{"compound": "CrZn3Se4", "space_group": "P-43m", "system": "spins ferromagnetic", "method": "WC", "net spin moment [μB per atom]": 0.5}
{"compound": "FeVSbO6", "space_group": "P42nm, tetragonal", "method": "r²SCAN+U", "calculated E_g [eV]": 1.7}